Simulation summary

formula, space group, method, result
TiVMoRh, "P4mm, No. 99", r²SCAN, Ti 3d partial density of states at the Fermi level per eV per Ti atom 0.29; V 3d partial density of states at the Fermi level per eV per V atom 0.50; Mo 4d partial density of states at the Fermi level per eV per Mo atom 0.20; Rh 4d partial density of states at the Fermi level per eV per Rh atom 0.39
La2ScGa, "P21/m, No. 11", r²SCAN, La 5d partial density of states at the Fermi level per eV per La atom 0.67; La 4f partial density of states at the Fermi level per eV per La atom 0.097; Sc 3d partial density of states at the Fermi level per eV per Sc atom 0.80; Ga 4s partial density of states at the Fermi level per eV per Ga atom 0.012; Ga 4p partial density of states at the Fermi level per eV per Ga atom 0.31
Pt4AlSi3, "Pm, No. 6", r²SCAN, Pt 5d partial density of states at the Fermi level per eV per Pt atom 0.17; Al 3p partial density of states at the Fermi level per eV per Al atom 0.11; Si 3p partial density of states at the Fermi level per eV per Si atom 0.15
ScPd8Sn2, "Immm, No. 71", r²SCAN, Sc 3d partial density of states at the Fermi level per eV per Sc atom 0.40; Pd 4d partial density of states at the Fermi level per eV per Pd atom 0.18; Sn 5s partial density of states at the Fermi level per eV per Sn atom 0.063; Sn 5p partial density of states at the Fermi level per eV per Sn atom 0.38
La3Au2As4, "C2/m, No. 12", r²SCAN+rVV10, La 5d partial density of states at the Fermi level per eV per La atom 0.22; La 4f partial density of states at the Fermi level per eV per La atom 0.062; Au 5d partial density of states at the Fermi level per eV per Au atom 0.13; As 4s partial density of states at the Fermi level per eV per As atom 0.011; As 4p partial density of states at the Fermi level per eV per As atom 0.32
WCrIr6, "P4/mmm, No. 123", r²SCAN, W 5d partial density of states at the Fermi level per eV per W atom 0.35; Cr 3d partial density of states at the Fermi level per eV per Cr atom 0.93; Ir 5d partial density of states at the Fermi level per eV per Ir atom 0.46
IrGa2Al, "Cmcm, No. 63", r²SCAN, Ir 5d partial density of states at the Fermi level per eV per Ir atom 0.32; Ga 4s partial density of states at the Fermi level per eV per Ga atom 0.036; Ga 4p partial density of states at the Fermi level per eV per Ga atom 0.28; Al 3p partial density of states at the Fermi level per eV per Al atom 0.17
SrIrZn2, "Cmcm, No. 63", r²SCAN, Sr 4d partial density of states at the Fermi level per eV per Sr atom 0.59; Ir 5d partial density of states at the Fermi level per eV per Ir atom 0.60; Zn 3d partial density of states at the Fermi level per eV per Zn atom 0.016
Sc3AuGa5, "P-62m, No. 189", r²SCAN, Sc 3d partial density of states at the Fermi level per eV per Sc atom 0.64; Au 5d partial density of states at the Fermi level per eV per Au atom 0.090; Ga 4s partial density of states at the Fermi level per eV per Ga atom 0.026; Ga 4p partial density of states at the Fermi level per eV per Ga atom 0.14
Cu3FeS8, R-3, r²SCAN, Cu 3d partial density of states at the Fermi level per eV per Cu atom 0.38; Fe 3d partial density of states at the Fermi level per eV per Fe atom 0.73; S 3p partial density of states at the Fermi level per eV per S atom 0.28
Pt6GaSi, "I-42m, No. 121", r²SCAN, Pt 5d partial density of states at the Fermi level per eV per Pt atom 0.62; Ga 4s partial density of states at the Fermi level per eV per Ga atom 0.10; Ga 4p partial density of states at the Fermi level per eV per Ga atom 0.092; Si 3p partial density of states at the Fermi level per eV per Si atom 0.087
Au8ZnAl2, "P-1, No. 2", r²SCAN, Au 5d partial density of states at the Fermi level per eV per Au atom 0.060; Zn 3d partial density of states at the Fermi level per eV per Zn atom 0.004; Al 3p partial density of states at the Fermi level per eV per Al atom 0.30
MgRhSn, "F-43m, No. 216", r²SCAN, Rh 4d partial density of states at the Fermi level per eV per Rh atom 0.61; Sn 5s partial density of states at the Fermi level per eV per Sn atom 0.068; Sn 5p partial density of states at the Fermi level per eV per Sn atom 0.71
Y3Pd4Sn4, "Immm, No. 71", r²SCAN, Y 4d partial density of states at the Fermi level per eV per Y atom 0.76; Pd 4d partial density of states at the Fermi level per eV per Pd atom 0.40; Sn 5s partial density of states at the Fermi level per eV per Sn atom 0.030; Sn 5p partial density of states at the Fermi level per eV per Sn atom 0.60
AuNb2Se4, "P3m1, No. 156", r²SCAN+rVV10, Au 5d partial density of states at the Fermi level per eV per Au atom 0.054; Nb 4d partial density of states at the Fermi level per eV per Nb atom 1.24; Se 4p partial density of states at the Fermi level per eV per Se atom 0.17
ErS2, P4/nmm, r²SCAN, Er 5d partial density of states at the Fermi level per eV per Er atom 0.025; S 3p partial density of states at the Fermi level per eV per S atom 0.16
PdAg4Au2, "Cmmm, No. 65", r²SCAN, Pd 4d partial density of states at the Fermi level per eV per Pd atom 0.28; Ag 4d partial density of states at the Fermi level per eV per Ag atom 0.045; Au 5d partial density of states at the Fermi level per eV per Au atom 0.085
ZrTiCu2, "P4/mmm, No. 123", r²SCAN, Zr 4d partial density of states at the Fermi level per eV per Zr atom 0.61; Ti 3d partial density of states at the Fermi level per eV per Ti atom 0.76; Cu 3d partial density of states at the Fermi level per eV per Cu atom 0.089
Sc4GeBiSe2, "P2/m, No. 10", r²SCAN, Sc 3d partial density of states at the Fermi level per eV per Sc atom 0.50; Ge 4s partial density of states at the Fermi level per eV per Ge atom 0.002; Ge 4p partial density of states at the Fermi level per eV per Ge atom 0.070; Bi 6s partial density of states at the Fermi level per eV per Bi atom 0.002; Bi 6p partial density of states at the Fermi level per eV per Bi atom 0.088; Se 4p partial density of states at the Fermi level per eV per Se atom 0.045
CoNi5Pt2, "I4/mmm, No. 139", r²SCAN, Co 3d partial density of states at the Fermi level per eV per Co atom 0.65; Ni 3d partial density of states at the Fermi level per eV per Ni atom 1.13; Pt 5d partial density of states at the Fermi level per eV per Pt atom 0.60
Mg2Ti4CN, P-3m1, r²SCAN, Ti 3d partial density of states at the Fermi level per eV per Ti atom 0.90; C 2p partial density of states at the Fermi level per eV per C atom 0.065; N 2p partial density of states at the Fermi level per eV per N atom 0.082
Mn8Ga4CN3, P-3m1, r²SCAN, Mn 3d partial density of states at the Fermi level per eV per Mn atom 0.59; Ga 4s partial density of states at the Fermi level per eV per Ga atom 0.080; Ga 4p partial density of states at the Fermi level per eV per Ga atom 0.24; C 2p partial density of states at the Fermi level per eV per C atom 0.12; N 2p partial density of states at the Fermi level per eV per N atom 0.20
Y5MgRh4, "P4/mmm, No. 123", r²SCAN, Y 4d partial density of states at the Fermi level per eV per Y atom 0.49; Rh 4d partial density of states at the Fermi level per eV per Rh atom 0.47
YbAuZn, "Pnma, No. 62", r²SCAN, Yb 5d partial density of states at the Fermi level per eV per Yb atom 0.79; Yb 4f partial density of states at the Fermi level per eV per Yb atom 0.81; Au 5d partial density of states at the Fermi level per eV per Au atom 0.060; Zn 3d partial density of states at the Fermi level per eV per Zn atom 0.006
Y4PdPSe2, "P2/m, No. 10", r²SCAN, Y 4d partial density of states at the Fermi level per eV per Y atom 0.82; Pd 4d partial density of states at the Fermi level per eV per Pd atom 0.12; P 3p partial density of states at the Fermi level per eV per P atom 0.079; Se 4p partial density of states at the Fermi level per eV per Se atom 0.053
Sr4Cu2Al3, "C2/m, No. 12", r²SCAN, Sr 4d partial density of states at the Fermi level per eV per Sr atom 0.66; Cu 3d partial density of states at the Fermi level per eV per Cu atom 0.10; Al 3p partial density of states at the Fermi level per eV per Al atom 0.50
Ca2Mg3Pd4, "Cmce, No. 64", r²SCAN, Ca 3d partial density of states at the Fermi level per eV per Ca atom 0.30; Pd 4d partial density of states at the Fermi level per eV per Pd atom 0.10
La2Pt6P, C2/m, r²SCAN, La 5d partial density of states at the Fermi level per eV per La atom 0.23; La 4f partial density of states at the Fermi level per eV per La atom 0.033; Pt 5d partial density of states at the Fermi level per eV per Pt atom 0.22; P 3p partial density of states at the Fermi level per eV per P atom 0.34
Mg6Zn5Ga, "Cmmm, No. 65", r²SCAN, Zn 3d partial density of states at the Fermi level per eV per Zn atom 0.005; Ga 4s partial density of states at the Fermi level per eV per Ga atom 0.071; Ga 4p partial density of states at the Fermi level per eV per Ga atom 0.44
CuSc6Se3S2, C2/m, r²SCAN, Cu 3d partial density of states at the Fermi level per eV per Cu atom 0.082; Sc 3d partial density of states at the Fermi level per eV per Sc atom 0.51; Se 4p partial density of states at the Fermi level per eV per Se atom 0.061; S 3p partial density of states at the Fermi level per eV per S atom 0.034
Ti2Pt2In, P4/mbm, r²SCAN, Ti 3d partial density of states at the Fermi level per eV per Ti atom 1.04; Pt 5d partial density of states at the Fermi level per eV per Pt atom 0.25; In 5s partial density of states at the Fermi level per eV per In atom 0.027; In 5p partial density of states at the Fermi level per eV per In atom 0.26
Ta2W, P-3m1, r²SCAN, Ta 5d partial density of states at the Fermi level per eV per Ta atom 0.97; W 5d partial density of states at the Fermi level per eV per W atom 0.51